Ag2ZnSnTe4 [I-4] / r2SCAN with spin–orbit coupling (remark: The undoped crystal's own electrons and holes change the coefficient by 10 μV/K or more up to 10¹⁹ per cm³ at 600 K and up to 10¹⁹ at 900 K, and the second set's often at heavier doping and lower temperature too. Those values, of which some even have their sign reversed, hang on the gap, and on giving electrons and holes the same relaxation time. r2SCAN usually makes a gap too narrow. HSE06 gives these bands a gap of 0.69 eV) / undoped electrical conductivity over relaxation time along the a axis at 300 K: 0.0032 ×10¹⁸ per Ω m s / undoped electrical conductivity over relaxation time along the a axis at 600 K: 0.14 ×10¹⁸ per Ω m s / undoped electrical conductivity over relaxation time along the a axis at 900 K: 0.73 ×10¹⁸ per Ω m s / undoped electrical conductivity over relaxation time along the c axis at 300 K: 0.0039 ×10¹⁸ per Ω m s / undoped electrical conductivity over relaxation time along the c axis at 600 K: 0.15 ×10¹⁸ per Ω m s / undoped electrical conductivity over relaxation time along the c axis at 900 K: 0.68 ×10¹⁸ per Ω m s
fluorite-type PtSn$_2$ [Fm$\bar{3}$m, no. 225], indium substituting for platinum (InPt), 1 of 8 replaced / OFR2 (remark: doubtful: it includes the strain energy of another functional's geometry) / substitutional energy: 2.48 eV
CrUSe$_3$ [Pnma, no. 62], temperature: 600 K / r2SCAN meta-GGA / cubic anharmonic force as a percentage of the harmonic force at classical thermal displacements: 27 / percentage of the inverse lifetime of heat-carrying phonons due to four-phonon collisions: 23 / Wigner coherence term as a percentage of total κ$_L$: 32
SrY3 [P-6m2] / r2SCAN meta-GGA / interband ε$_2$ at 3 eV: 7.5 / interband ε$_2$ at 5 eV: 2.8